First-principles data

Si0.53125Ge0.46875/Si0.3125Ge0.6875 on Ge(001) | HSE06 with spin–orbit coupling | electron barrier from the first layer into the second: 0.221 eV | hole barrier from the first layer into the second: -0.114 eV | theoretical first layer's gap: 0.646 eV | theoretical second layer's gap: 0.753 eV
InGa<sub>7</sub>N<sub>8</sub> (space group Cm), C<sub>N</sub> center, Wyckoff position 2a (0.69, 0, 0.0) | r2SCAN with HSE06 band edges (remark: further charges may be stable) | unpaired electrons (charge 0): 1 | unpaired electrons (charge -1): 0.00
TaWSe4 (space group P-6m2) | r2SCAN+rVV10 | states at the Fermi level: 0.25 per eV per atom
AcFe<sub>9</sub>Si<sub>4</sub> (space group P6<sub>3</sub>/mmc) | r²SCAN | volume: 13.7 Å³ per atom
Ta<sub>2</sub>NiRh<sub>2</sub> (space group Cmc2<sub>1</sub>) | r²SCAN | density: 13.9 g/cm³
MgZr8Pb3C6 (space group P63/mcm), (11-21) surface | r²SCAN | surface energy: 1.76 J/m²
VMnRuAl (space group F-43m) | r²SCAN | volume: 12.9 Å³ per atom
Sr<sub>12</sub>Mn<sub>6</sub>O<sub>23</sub> (space group P-1) | r2SCAN+U | volume: 13.3 Å³ per atom